Calculated properties

Within r²SCAN+U shifted to the HSE06 gap, Cs2RbV3F12 (P-1) is found to have a static refractive index n(0) of 1.52, an ε∞ of 2.30, a n at 589 nm of 1.53, a Δn (long-wavelength limit) of 0.046, a birefringence (λ = 589 nm) of 0.043 and a reciprocal dispersive power of 36.